Computed values

formula	symmetry	theory	unit cell volume (Z = 1) [Å³]
Ga3Al3As5Bi	P3m1	PET-OMat-S (machine-learned potential)	302.1